Simulation summary

Compound; Symmetry; Method; Remark; Result
Cr4SeTe3; P4mm; PBE+D3(BJ); not the ground state; net moment 1.33 μB/formula unit
RbNa2P; Fm-3m; r2SCAN; -; magnetic moment 0.00 μB/formula unit
MnNi3; R-3m; SOGGA11; -; net moment per formula unit 4.93 μB
Sc3AsSe3; I4132; r²SCAN+rVV10; -; magnetic moment 0.00 μB per formula unit
Na2NiFeO4; P2/c; r2SCAN; the magnetic order is undecided; total magnetic moment per formula unit 0.00 μB
Hf2Cl7; C2; r²SCAN+rVV10; -; magnetic moment 0.00 μB per formula unit
GaGe3N5; P-6; r2SCAN; -; net magnetic moment 0.00 μB per formula unit
Fe10CoNi; P-1; HSE06; another spin order may be lower; total magnetic moment 31.63 μB/formula unit